1. Sc4TaTiCo6 (I4/mmm): r2SCAN meta-GGA (remark: doubtful) mean density of states in a window of roughly ±0.4 eV centred on EF 0.383 states/eV per atom, spin polarization near EF 53.58 %, modulus of rigidity (Hill average) 76.56 GPa, Young's modulus (Voigt–Reuss–Hill average) 191.3 GPa, C11 232.7 GPa, C12 82.76 GPa